Computed values

Ir4CoCr3 [I4/mmm, no. 139] / r2SCAN / (V_xx − V_yy)/V_zz at the Co site 0.00
Al4CoLa [Pmma, no. 51] / HSE06+SOC / intrinsic σ/τ along c at 300 K 82 ×10¹⁸ per Ω m s / intrinsic σ/τ along c at 600 K 85 ×10¹⁸ per Ω m s / intrinsic σ/τ along c at 900 K 88 ×10¹⁸ per Ω m s